Calculated properties

At the r2SCAN level, ordered MoTe0.5S1.5 (space group P3m1, #156) shows a Frohlich binding (hole) of 2 meV and a Frohlich binding (electron) of 2 meV.

According to r2SCAN, double perovskite Ba2YSbO6 has a Frohlich binding (hole) of 256 meV and a Frohlich binding (electron) of 123 meV.

At the r2SCAN level, pyroxene-type BiGaO3 shows a Frohlich binding (hole) of 170 meV and a Frohlich binding (electron) of 85 meV.